Simulation summary

Task: estimate the MACE-MPA-0 (machine-learned potential) result for tetragonal GdSH in #129.
Answer: conventional cell volume (6 atoms) 97.04 Å³ and volume per atom 16.17 Å³

Q: What does rVV10 give for monoclinic AlB2N2Sb in #8?
A: The conventional cell volume (12 atoms) is 194.7 Å³ and the volume per atom is 16.23 Å³.

Q: What does r2SCAN50 give for orthorhombic Ga3AlPAs3 in #25?
A: The conventional cell volume is 173.0 Å³, the number of formula units Z is 1 and the volume per atom is 21.62 Å³.

Q: What does PET-OMat-S (machine-learned potential) give for rhombohedral Ni3Sn2Pb in #155?
A: The conventional cell volume (hexagonal axes, Z = 6) is 649.2 Å³ and the volume per atom is 18.03 Å³.

Q: What does PET-OMat-S (machine-learned potential) give for trigonal Sn2CdSeTe2 in #156?
A: The conventional cell volume is 180.6 Å³ and the number of atoms in the cell is 6.

Q: What does LDA give for tetragonal YMn2Ge2 in #139?
A: The conventional cell volume is 157.0 Å³ and the number of formula units Z is 2.

Q: What does r2SCAN give for trigonal Pb4ZnTe5 in #156?
A: The conventional cell volume (Z = 1) is 345.2 Å³.

Q: What does r2SCAN give for tetragonal Mo2Al2GeSi in #99?
A: The conventional cell volume is 88.38 Å³, the number of formula units Z is 1 and the volume per atom is 14.73 Å³.

Task: estimate the r2SCAN result for monoclinic Li4Sr3Si2N6 in #12.
Answer: conventional cell volume (Z = 2) 380.4 Å³

Task: estimate the PBEsol result for rhombohedral MnGe3S2Te2 in #166.
Answer: conventional cell volume (hexagonal axes) 517.6 Å³, number of atoms in the cell 24 and volume per atom 21.57 Å³

Task: estimate the r2SCAN result for tetragonal RbIrGe3 in #107.
Answer: conventional cell volume 212.2 Å³ and number of atoms in the cell 10

Task: estimate the r2SCAN+SOC result for tetragonal Ga4SbAsBi2 in #82.
Answer: conventional cell volume 460.0 Å³ and number of formula units Z 2